With r2SCAN, we obtain for the orthorhombic AlPd2Sr2(111) surface [#43] (terminated by SrPd over Sr) a workfunction of 2.61 eV.
With r2SCAN, we obtain for the tetragonal PtRh2(100) surface [#139] (8.1 Å thin film) a workfunction of 4.86 eV.
With r2SCAN, we obtain for the orthorhombic Cu2GeSe2S(010) surface [#44] a workfunction of 4.95 eV.
With r2SCAN, we obtain for the (01-18) surface of Ti3Ru4Si [R-3m] a workfunction of 4.53 eV.